Calculated properties

r²SCAN run on TmMgIn (P-62m, #189) finished: median phonon energy weighted by contribution to the resistivity at 77 K = 9.8 meV
r2SCAN+rVV10 run on Y4CuTe3 (Cmmm, #65) finished: V/N = 27.8 A^3/atom